Computed values

According to DFT (r2SCAN), monoclinic TiPaNa2S4 in P2/m, No. 10 has a calculated band gap of 0.00 eV.